DFT results

Within r2SCAN, tetragonal CaHf2Pd9 (space group No. 123) is found to have a K0 of 154 GPa.

monoclinic MgGa2S4 (space group No. 15) was studied in r2SCAN, where its K0 equals 46 GPa.